Simulation summary

formula; space group; system; theory; remark; result
AgIn3Sb2Te2; P-4m2; -; optB88-vdW; -; lowest zone-centre optic mode frequency (negative when imaginary) 17.54 cm^-1
BaTe2O6; Cmcm, orthorhombic; holes; r2SCAN with spin–orbit coupling; -; "S (600 K, doping 1e+18 cm⁻³) 762 μV/K; S (600 K, doping 1e+19 cm⁻³) 564 μV/K; S (600 K, doping 1e+20 cm⁻³) 367 μV/K; S (600 K, doping 1e+21 cm⁻³) 177 μV/K"
Ba2VB2O6; C2/m, monoclinic; -; HSE06; -; computed E_g^dir 3.83 eV
CsTa3O12Se2; P-3m1, trigonal; -; r2SCAN; -; "occupation n_5p per Cs atom 6.0; occupied Cs 5p band centre relative to the VBM -5.60 eV; occupation n_5d per Ta atom 2.3; occupied Ta 5d band centre relative to the VBM -3.76 eV; occupation n_4p per Se atom 2.1; occupied Se 4p band centre relative to the VBM -4.72 eV"
Ho2O2Se; P-3m1, trigonal; -; r2SCAN; -; "m*_DOS (electrons) 0.99 mₑ; effective density of states in the conduction band at 300 K 2.5e+19 cm⁻³; energy separation to the next conduction band 2.31 eV; hole eff. mass 0.74 mₑ; density-of-states mass m_d* for holes 2.0 mₑ; effective DOS N_v (T = 300 K) 6.9e+19 cm⁻³"
PdRuTi2; P4/mmm, tetragonal; -; r2SCAN; -; "interband part of Im ε(ω) at a photon energy of 3 eV 24; interband part of Im ε(ω) at a photon energy of 5 eV 13"
CdPbAg2Cl6; R3, rhombohedral; -; PBEsol; -; bulk modulus B_0 43 GPa
Ni3Pt2Co; P3m1, trigonal; -; r2SCAN; -; "polycrystalline transverse sound velocity 2.630 km s⁻¹; θ_D from elastic constants 376.3 K"
VBe2BO6; C2, monoclinic; temperature: 300, grain: 20; HSE06; -; "highest principal lattice thermal conductivity at 300 K from the Peierls–Boltzmann equation with the HSE06 hybrid functional 25.78 W/mK; direction-averaged LTC in the isotopically pure limit at 300 K (phonon BTE at the HSE06 level) 22.54 W/mK; proportion of heat-carrying phonon scattering due to 4-phonon interactions at 300 K (Peierls-Boltzmann equation, HSE06 hybrid functional) 2.8 %; HSE06 BTE mean free path Λ_50 at 50% thermal conductivity accumulation at 300 K 60.8 nm; 300 K lattice thermal conductivity (LTC) along a from the Peierls–Boltzmann equation using HSE06 25.46 W/mK; phononic thermal conductivity κ_ph parallel to the crystallographic b axis at 300 K from the BTE at the HSE06 level 23.05 W/mK"
OsYH6; R-3m, rhombohedral; -; r2SCAN; -; "volumetric mass density 6.938 g/cm³; mean nearest-neighbour distance 1.787 Å; a-axis length 4.565 Å; unit-cell parameter c 11.35 Å; Y-site bond length averaged over the 12 nearest neighbours 2.500 Å"
La2Sc2As2O; I4/mmm; -; r2SCAN; -; "EFG V_zz (La) 4.51 ×10²¹ V/m²; electric field gradient asymmetry η at the lanthanum nucleus 0.00; magnitude of C_Q(La) 22.5 MHz; frequency of the uppermost La NQR line 4.81 MHz; EFG V_zz (Sc) -4.11 ×10²¹ V/m²; electric field gradient asymmetry η at the scandium nucleus 0.20"
B-Ta2O5; C2/c, monoclinic; Ce on the Ta site; HSE06; -; "(+/-) charge transition level above the VBM 1.00 eV; (+/-) charge transition level below the CBM 3.70 eV; (-/2-) charge transition level above the VBM 3.64 eV; (-/2-) charge transition level below the CBM 1.06 eV"
niobium pentoxide (100) (B-type pentoxide structure)/tin(100) interface; -; -; r2SCAN+rVV10; this method failed a lab check: a work of adhesion's change between two substrates; "work of separation (WoS) 0.49 J/m²; metal–substrate work of adhesion W_a (not exceeding 2σ_metal) 0.49 J/m²; equilibrium wetting angle θ_eq 100 °"
LaPd4In2Al; R-3m; -; r2SCAN; -; "L* (CIELAB colour) 78; a* (CIELAB colour) 8; CIELAB yellow-blue coordinate b* 16; chroma (C*_ab) 18"
C14H12O6S3; C2/c, monoclinic; -; r2SCAN+rVV10; -; "energy above hull (E_hull) 260 meV per atom; cohesive energy E_c 4.93 eV atom⁻¹; volumetric mass density 1.71 g/cm³"
Zn2Cd3Te5; R3m, rhombohedral; ε_[11-20] = +1.5%, uniaxial; PET-OMat-S (machine-learned potential); -; lowest zone-centre optic mode frequency (negative when imaginary) 22.43 cm^-1
PbPa2MoO8; Cmmm; -; r2SCAN; -; "m*_DOS (electrons) 7.2 mₑ; effective density of states in the conduction band at 300 K 4.8e+20 cm⁻³; spacing of the two lowest conduction bands in the spin channel of the CBM 0.47 eV; hole eff. mass 38 mₑ; density-of-states mass m_d* for holes 17 mₑ; effective DOS N_v (T = 300 K) 1.8e+21 cm⁻³"
HgZr2I4; C2/m; -; HSE06; -; computed bandgap energy 0.71 eV
GdLiO2; Pnma, orthorhombic; -; r2SCAN; -; "1D u_rms(Li) at 298 K 0.121 Å; 1D u_rms(Gd) at 298 K 0.070 Å; 1D u_rms(O) at 298 K 0.082 Å"
cubic rhodium(100)/cubic silicon(100) junction; -; -; r2SCAN+rVV10; -; "shortest nearest-neighbour distance across the interface 2.30 Å; interfacial dipole shift 0.10 eV"
tetragonal AuCsBr3 perovskite; I4/mmm, tetragonal; -; PBEsol; -; hole effective mass (harmonic mean over directions) 0.128 mₑ
SrHf4(PO4)6; R-3; at 300 K; r2SCAN; -; median phonon group velocity (heat-carrying modes) 2.4 km s⁻¹
BiPdBa; P63/mmc, hexagonal; -; r2SCAN+rVV10; -; Fermi-level density of states g(E_F) in the presence of SOC 0.79 per eV per atom
a-GeO2; -; F on the O site, site-averaged; HSE06; "this method failed its lab check; a learned potential made the glass"; effective electron–electron correlation energy U (charge state 0) -0.20 eV